Crystal	Symmetry	Method	Result
triclinic Co5Na3F16	P-1	r2SCAN+U	unit cell volume (Z = 1) 293.3 Å³
In3Ga3SSe5	Cm	r2SCAN+D3(BJ)	unit cell volume 640.2 Å³; number of formula units Z 2
TaVN2	P3m1	PET-MAD-S 1.6 (machine-learned potential)	unit cell volume (Z = 1) 46.88 Å³; volume per atom 11.72 Å³
tetragonal NiCaBN	P4/nmm	GGA-PBE	unit cell volume 95.15 Å³; number of atoms in the cell 8
hexagonal GaTiPt	P63/mmc	GGA-PBEsol	unit cell volume 90.44 Å³; number of formula units Z 2
tetragonal InCuTe2	I-42d	HSE06 hybrid DFT	unit cell volume 489.3 Å³; number of atoms in the cell 16; volume per atom 30.58 Å³
triclinic VOF	P-1	r2SCAN+U	unit cell volume (Z = 6) 194.6 Å³
tetragonal CoIrMo2	P4/mmm	GGA-PBEsol	unit cell volume (Z = 1) 54.36 Å³
orthorhombic NiCo2	Pnma	EAM (force field)	unit cell volume 142.1 Å³; number of formula units Z 4; volume per atom 11.84 Å³
Ge3CSi12	R3	GFN1-xTB (tight binding)	unit cell volume (hexagonal axes, 48 atoms) 914.3 Å³
tetragonal BeTiSi	I41md	r2SCAN meta-GGA	unit cell volume 154.4 Å³; number of atoms in the cell 12; volume per atom 12.87 Å³
hexagonal NbSiC2	P63mc	GGA-PBE	unit cell volume (8 atoms) 99.58 Å³
monoclinic Zn8Pd3	C2/m	PET-OMat-S (machine-learned potential)	unit cell volume (Z = 2) 319.2 Å³
tetragonal Ag4PtSc5	P4/mmm	r2SCAN meta-GGA	unit cell volume 194.5 Å³; number of formula units Z 1; volume per atom 19.45 Å³
hexagonal W2InN3	P-6m2	r2SCAN meta-GGA	unit cell volume (Z = 1) 71.58 Å³
rhombohedral YLaH4Cl2	R3m	r2SCAN+rVV10	unit cell volume (hexagonal axes) 380.2 Å³; number of formula units Z 3
hexagonal AlCu4Zr	P6/mmm	r2SCAN meta-GGA	unit cell volume 84.96 Å³; number of formula units Z 1; volume per atom 14.16 Å³
monoclinic SnLi2K2Se4	C2/m	HSE12	unit cell volume (18 atoms) 445.8 Å³
tetragonal In2Cu2PtCoZr2	P-4m2	HISS	unit cell volume (8 atoms) 134.6 Å³
ZrNb3O8	Pmm2	GGA-PBEsol	unit cell volume (Z = 1) 223.5 Å³; volume per atom 18.63 Å³
hexagonal InCu6Pt	P-6m2	PET-OMat-S (machine-learned potential)	unit cell volume (8 atoms) 108.0 Å³
tetragonal Rh2TiHf3	P4mm	mBEEF	unit cell volume 103.9 Å³; number of formula units Z 1; volume per atom 17.31 Å³
monoclinic Ga4In8Bi4O21	Cm	r2SCAN meta-GGA	unit cell volume (Z = 2) 1038 Å³
PrPt2	Fd-3m	rev-vdW-DF2	unit cell volume 471.8 Å³; number of atoms in the cell 24